compound & space group & method & result \\
\hline
rhombohedral AlZn4 & R-3m & r²SCAN & energy above the convex hull 27 meV/atom; cohesive energy 1.87 eV atom⁻¹; N(E_F) 0.28 per eV per atom; unrenormalised electronic heat capacity coefficient 3.35 mJ/(mol K²); mass density 6.52 g/cm3 \\
monoclinic ordered SrTe0.25Se0.75 & P2/c & r2SCAN+rVV10 & molar heat capacity at constant volume at 50 K 22.8 J/(mol K); molar heat capacity at constant volume at 100 K 39.8 J/(mol K); molar heat capacity at constant volume at 200 K 47.0 J/(mol K); molar heat capacity at constant volume at 298 K 48.6 J/(mol K); molar heat capacity at constant volume at 600 K 49.6 J/(mol K); molar heat capacity at constant volume at 1000 K 49.8 J/(mol K) \\